DFT results

## Sr2MgN2 (strontium magnesium nitride) in Ibam, no. 72
DFT-r2SCAN results
formation enthalpy: -0.71 eV atom⁻¹

## KCmTe2 in R-3m
r²SCAN+rVV10 results
E_above_hull: 0.0 meV atom⁻¹
cohesive energy: 4.09 eV atom⁻¹
crystal density: 6.22 g/cm^3
total magnetic moment: 0.00 μB per formula unit
formation energy per atom including spin-orbit coupling: -1.551 eV atom⁻¹

## Sr4In2N in I41/amd, (101) surface, ending in Sr over SrN, Sr and In
DFT-r2SCAN results
surface energy: 0.60 J/m²

## Mg6TiO8 in Fm-3m, Cl on O's site, site 24e at 0.23 0 0
r²SCAN with HSE06 band edges results
trap level Et − Ev (+/0): 4.45 eV
trap depth Ec − Et (+/0): 1.02 eV

## Zr5Sn3O (zirconium tin oxide) in P6_3/mcm, no. 193, neutral vacant zirconium site, 4d (1/3, 2/3, z) with z = 0, Zr-rich chemical potentials
DFT-r2SCAN results
formation energy without structural relaxation: 2.30 eV
ΔM_tot: 0.0 μB

## intermetallic WPt4 in I4/m, no. 87
DFT-r2SCAN results
density of states within about 0.4 eV of the Fermi energy: 0.778 states/eV per atom
highest Γ-point phonon frequency of the simulation cell: 177.5 cm-1

## Ag2MnSnS4 (silver manganese tin sulfide) in Pmn2_1, no. 31, calculated at 300 K
DFT-r2SCAN results
lattice thermal conductivity κL of an individual 100 nm crystallite along the a axis: 0.98 W m⁻¹ K⁻¹
lattice contribution to the thermal conductivity along b within one grain of size 100 nm: 0.53 W m⁻¹ K⁻¹
intragranular κ_lat along the c axis (grain size 100 nm): 0.69 W m⁻¹ K⁻¹

## TiSn3SSe7 in P3m1, no. 156
HSEsol results
computed direct gap Eg,dir: 0.928 eV

## amorphous HfAl2O5, N on O's site
DFT-HSE06 results
remark: this method failed its lab check; a learned potential made the glass
site-to-site standard deviation of the ε(+1/0) transition level relative to the valence band maximum: 0.40 eV
site-to-site standard deviation of the ε(0/-1) transition level relative to the valence band maximum: 0.29 eV
site-to-site standard deviation of the ε(+1/-1) transition level relative to the valence band maximum: 0.17 eV

## Ca3(BO3)2 (tricalcium borate) in Pnnm, no. 58
DFT-r2SCAN results
bulk modulus B0: 102 GPa

## intermetallic Sm2Co5Ga2 in R-3m, no. 166, (10-11) surface, terminated by Sm over Co
DFT-r2SCAN results
work function: 2.92 eV

## intermetallic CaMg2Sn2 in P4/nmm, no. 129
DFT-r2SCAN results
Ca 3d contribution to N(EF) in states per eV per Ca atom: 0.10
Sn 5s contribution to N(EF) in states per eV per Sn atom: 0.019
Sn 5p contribution to N(EF) in states per eV per Sn atom: 0.23

## tetragonal strontium chromite in P4/mmm, no. 123
r²SCAN+U results
minimum Cr–O interatomic distance: 1.89 Å
minimum Sr–O interatomic distance: 2.68 Å

## LaNaOSe in P4/nmm, no. 129
vdW-DF-C09 results
formation enthalpy: -2.46 eV atom⁻¹

## HfHSeBr in R3m, no. 160
r²SCAN+rVV10 results
minimum Hf–H interatomic distance: 2.06 Å
minimum Hf–Se interatomic distance: 2.67 Å
minimum H–Br interatomic distance: 2.74 Å

## Sr3YTi2O9 (strontium yttrium titanium oxide) in P-3m1, no. 164
DFT-r2SCAN results
Sr 4d contribution to N(EF) in states per eV per Sr atom: 0.032
Y 4d contribution to N(EF) in states per eV per Y atom: 0.007
Ti 3d contribution to N(EF) in states per eV per Ti atom: 0.003
O 2p contribution to N(EF) in states per eV per O atom: 0.48